formula & symmetry & method & remark & total spin moment per formula unit [μB] \\
\hline
zirconium titanium antimonide ZrTiSb & P4/nmm & r2SCAN+rVV10 & - & 0.00 \\
sodium nickel phosphide Na2NiP & P4/nmm & r²SCAN & - & 0.00 \\
Ti-Nb compound TiNb & Pnma & r2SCAN+D4 & the magnetic order is undecided & 0.00 \\
K2SeS4 & P-4 & HSE06+D3 & - & 0.00 \\